Compound, Symmetry, Case, Method, Result
CaV2O5, Cmcm, -, r2SCAN+U, principal EFG component V_zz at the Ca site -2.55 ×10²¹ V/m²; η of the EFG at Ca 0.04; size of the Ca NMR quadrupolar coupling C_Q 2.52 MHz; frequency of the uppermost Ca NQR line 0.539 MHz; principal EFG component V_zz at the V site 7.94 ×10²¹ V/m²; η of the EFG at V 0.44
Cu2 Ge1 Mg1 Te4, I-42m, -, DD-r2SCANH with spin-orbit coupling, computed band gap E_g 0.69 eV
V2O3F, C2, -, r2SCAN+U, formation energy from the elements -2.67 eV atom⁻¹
Ba3 O4 Zn1, R-3c, "(10-14)-oriented surface, terminated by Ba over O, from the bulk band edges", r2SCAN meta-GGA, VBM depth below vacuum 2.51 eV